Computed values

We ran r²SCAN on B$_2$CaPt$_5$ (space group Immm) and found that its mean Bader basin volume (Ca) is 12.0 Å³, its mean Bader basin volume (Pt) is 18.2 Å³ and its mean Bader basin volume (B) is 6.9 Å³.

We ran r²SCAN on Cs$_3$F$_9$HgNa$_2$ (space group P$\bar{3}$m1) and found that its mean Bader basin volume (Cs) is 32.7 Å³, its mean Bader basin volume (Na) is 8.2 Å³, its mean Bader basin volume (Hg) is 14.1 Å³ and its mean Bader basin volume (F) is 16.0 Å³.

When BaYAlTe4 (space group P21/m) is calculated with r2SCAN+rVV10, the mean Bader basin volume (Ba) is 29.2 Å³, the mean Bader basin volume (Y) is 17.5 Å³, the mean Bader basin volume (Al) is 7.3 Å³ and the mean Bader basin volume (Te) is 46.4 Å³.

We ran r²SCAN on RhSr$_6$Zn (space group Amm2) and found that its mean Bader basin volume (Sr) is 46.3 Å³, its mean Bader basin volume (Rh) is 42.0 Å³ and its mean Bader basin volume (Zn) is 34.7 Å³.

When hcp praseodymium (space group P6$_3$/mmc) is calculated with r²SCAN, the mean Bader basin volume (Pr) is 37.4 Å³.

When calcium pyrosulfate (CaS$_2$O$_7$) (space group P$\bar{1}$) is calculated with r²SCAN, the mean Bader basin volume (Ca) is 12.3 Å³, the mean Bader basin volume (S) is 3.8 Å³ and the mean Bader basin volume (O) is 17.8 Å³.

We ran r²SCAN on B$_{14}$Ca$_7$Rh$_{20}$ (space group Fmmm) and found that its mean Bader basin volume (Ca) is 12.5 Å³, its mean Bader basin volume (Rh) is 17.0 Å³ and its mean Bader basin volume (B) is 8.0 Å³.

We ran r²SCAN on Ta5WMo4 (space group P4/mmm) and found that its mean Bader basin volume (Ta) is 15.3 Å³, its mean Bader basin volume (W) is 19.0 Å³ and its mean Bader basin volume (Mo) is 17.7 Å³.

We ran r2SCAN+U on NdNiO$_2$ (space group P4/mmm) and found that its mean Bader basin volume (Nd) is 16.0 Å³, its mean Bader basin volume (Ni) is 12.2 Å³ and its mean Bader basin volume (O) is 11.3 Å³.

We ran r²SCAN on Ba$_3$LaO$_{12}$Ta$_3$ (space group R3m) and found that its mean Bader basin volume (Ba) is 20.8 Å³, its mean Bader basin volume (La) is 19.6 Å³, its mean Bader basin volume (Ta) is 9.1 Å³ and its mean Bader basin volume (O) is 12.9 Å³.

When LaMg$_3$Pd$_2$ (space group C2/m) is calculated with r²SCAN, the mean Bader basin volume (La) is 25.0 Å³, the mean Bader basin volume (Mg) is 8.7 Å³ and the mean Bader basin volume (Pd) is 40.6 Å³.

We ran r²SCAN on IrRuSi$_2$Y (space group I$\bar{4}$m2) and found that its mean Bader basin volume (Y) is 14.5 Å³, its mean Bader basin volume (Ru) is 19.0 Å³, its mean Bader basin volume (Ir) is 22.8 Å³ and its mean Bader basin volume (Si) is 13.0 Å³.

We ran r2SCAN+U on MgO$_8$V$_4$ (space group Pm) and found that its mean Bader basin volume (Mg) is 4.6 Å³, its mean Bader basin volume (V) is 7.5 Å³ and its mean Bader basin volume (O) is 12.9 Å³.

We ran r²SCAN on Al$_2$IrO$_6$ (space group P4$_2$/mnm) and found that its mean Bader basin volume (Al) is 3.2 Å³, its mean Bader basin volume (Ir) is 10.5 Å³ and its mean Bader basin volume (O) is 11.4 Å³.

When As$_3$ZnZr$_5$ (space group P6$_3$/mcm) is calculated with r²SCAN, the mean Bader basin volume (Zr) is 15.4 Å³, the mean Bader basin volume (Zn) is 17.6 Å³ and the mean Bader basin volume (As) is 23.8 Å³.

We ran r2SCAN+U on NaO$_5$V$_2$ (space group Pmn2$_1$) and found that its mean Bader basin volume (Na) is 8.4 Å³, its mean Bader basin volume (V) is 7.3 Å³ and its mean Bader basin volume (O) is 14.9 Å³.